DFT results

Task: estimate the DFT (r2SCAN) result for Ni6Eu3Si2 (space group Im-3m).
Answer: 3p orbital population per Si atom (occupied states) 2.9 and centre of gravity of the occupied Si 3p states with respect to the Fermi energy -3.62 eV